crystal	space group	functional	absolute value of eQV_zz/h at the barium nucleus [MHz]	max. NQR freq. (Ba) [MHz]
Cs₂BaCl₄	Pbam, orthorhombic	r²SCAN+rVV10	49.4	24.9